LaZnHfAs₃ [P2₁/m] / PET-OMat-S (machine-learned potential) / volume of the conventional unit cell (12 atoms) 277.6 Å³
VRh3O6 [Cmmm] / PBE+U / volume of the conventional unit cell (Z = 2) 220.6 Å³ / volume per atom 11.03 Å³
CaPbSe₂ [P4/mmm] / rSCAN / volume of the conventional unit cell (Z = 1) 112.1 Å³
YSc₂InN [P4/mmm] / PBEsol / volume of the conventional unit cell 93.61 Å³ / number of atoms in the cell 5 / volume per atom 18.72 Å³
ordered HfS₁.₅Se₀.₅ [Cm] / vdW-DF-cx / volume of the conventional unit cell 264.1 Å³ / number of atoms in the cell 12
Zr₃Rh [I4̄2m] / r²SCAN / volume of the conventional unit cell 660.8 Å³ / number of atoms in the cell 32
magnesium telluride [Pmmn] / r²SCAN / volume of the conventional unit cell (12 atoms) 432.8 Å³ / volume per atom 36.07 Å³
HfZrCl₈ [P2] / PET-OMAD-S+D3(BJ) (machine-learned potential) / volume of the conventional unit cell 255.1 Å³ / number of formula units Z 1
Ti₂IrPtNi₂Al₂ [P4̄m2] / PBEsol / volume of the conventional unit cell 108.4 Å³ / number of formula units Z 1 / volume per atom 13.55 Å³
LiCu₂Sn [P6₃/mmc] / r²SCAN / volume of the conventional unit cell (Z = 2) 119.8 Å³
Co3NiAu2Cu2N2 [Fmmm] / PBEsol / volume of the conventional unit cell (40 atoms) 441.3 Å³ / volume per atom 11.03 Å³
KClF [I4/mmm] / r²SCAN / volume of the conventional unit cell 261.9 Å³ / number of atoms in the cell 12
rock salt manganese telluride [Fm3̄m] / r2SCAN+rVV10 / volume of the conventional unit cell (8 atoms) 195.4 Å³ / volume per atom 24.42 Å³
TaWTe₄ [P6̄m2] / rev-vdW-DF2 / volume of the conventional unit cell (Z = 1) 157.1 Å³
HfTi₃O₈ [Pmmm] / PBEsol / volume of the conventional unit cell 130.5 Å³ / number of formula units Z 1
FeB-type HfSi [Pnma] / PBE / volume of the conventional unit cell (8 atoms) 137.4 Å³ / volume per atom 17.17 Å³
fluorite CdF2 [Fm-3m] / PET-OMat-S (machine-learned potential) / volume of the conventional unit cell (12 atoms) 165.6 Å³
BaAgCuSiTe₄ [I4̄] / r²SCAN / volume of the conventional unit cell (Z = 2) 497.4 Å³ / volume per atom 31.09 Å³
MgO2 [Pa-3] / r²SCAN / volume of the conventional unit cell (12 atoms) 112.9 Å³
KAuS2 [P4/mbm] / r²SCAN / volume of the conventional unit cell 198.6 Å³ / number of atoms in the cell 8
MgNi₂Te₃ [P6₃22] / PBEsol / volume of the conventional unit cell 241.7 Å³ / number of atoms in the cell 12
lanthanum oxyiodide [P4/nmm] / PBE+D3(BJ) / volume of the conventional unit cell (6 atoms) 153.9 Å³
Tl₃SbF₆ [R3] / SevenNet-l3i5 (machine-learned potential) / volume of the conventional unit cell (hexagonal axes, 30 atoms) 664.4 Å³
PF3 [Ama2] / r2SCAN+D3(BJ) / volume of the conventional unit cell 277.4 Å³ / number of formula units Z 4 / volume per atom 17.33 Å³
6R-lead iodide / r2SCAN+rVV10 / volume of the conventional unit cell (hexagonal axes, Z = 3) 383.3 Å³
Tl₃NdSm₂S₆ [C2/m] / r2SCAN+rVV10 / volume of the conventional unit cell (Z = 2) 650.6 Å³
Tm₂Cu₂Hg [P4/mbm] / r²SCAN / volume of the conventional unit cell 195.9 Å³ / number of atoms in the cell 10
K₂BaPuF₈ [I4̄m2] / r²SCAN / volume of the conventional unit cell 419.0 Å³ / number of atoms in the cell 24
La₃Ga₅SnO₁₄ [P321] / PBEsol / volume of the conventional unit cell 303.7 Å³ / number of formula units Z 1 / volume per atom 13.20 Å³
In₆Te₂S [C2/m] / PBEsol / volume of the conventional unit cell 499.2 Å³ / number of atoms in the cell 18
TiZr₂NbSi₄ [Pmmm] / PBE / volume of the conventional unit cell (Z = 1) 133.3 Å³
Ga2Al3As5 [I-4m2] / PBEsol / volume of the conventional unit cell 455.5 Å³ / number of formula units Z 2